Calculations on Sc4GeSeS2 [P2/m] with r2SCAN meta-GGA yield a computed band gap of 0.00 eV.
With r2SCAN meta-GGA, we obtain for the Yb-Cu compound YbCu$_{2}$ [Imma] a computed band gap of 0.00 eV.
Calculations on Ag2SnGeS4 [Ama2] with r2SCAN meta-GGA yield a computed band gap of 1.86 eV.
Calculations on cesium lithium cadmium oxide (CsLiCd$_{3}$O$_{4}$) [Cm] with r2SCAN meta-GGA yield a computed band gap of 1.43 eV.
With r2SCAN+U, we obtain for barium molybdenum fluoride (BaMoF$_{6}$) [R-3] a computed band gap of 1.93 eV.
With r2SCAN meta-GGA, we obtain for BaCaMgAl [F-43m] a computed band gap of 0.00 eV.
Calculations on MgPbCdO2ICl [Cm] with RS-DDH yield a computed band gap of 4.27 eV.
With r2SCAN meta-GGA, we obtain for vanadium cobalt nitride (V$_{4}$Co$_{2}$N) [Fd-3m] a computed band gap of 0.00 eV.
Calculations on nickel zinc phosphide (Ni$_{20}$Zn$_{3}$P$_{6}$) [Fm-3m] with r2SCAN meta-GGA yield a computed band gap of 0.00 eV.
Calculations on BaSiAs2 [C2/c] with r2SCAN+rVV10 yield a computed band gap of 0.87 eV.
With HSE06 hybrid DFT, we obtain for potassium chromium sulfide (K$_{2}$Cr$_{3}$S$_{6}$) [C2/m] a computed band gap of 0.00 eV.
With r2SCAN+rVV10, we obtain for ZnCdMnNbO$_{6}$ [P1] ((010)-layered antiferromagnetic order) a computed band gap of 1.07 eV.